Computed values

When Br1 Cl1 H2 Sr2 [P4mm] is calculated with PET-OMAD-S (machine-learned potential), the unit cell volume (6 atoms) is 119.3 Å³.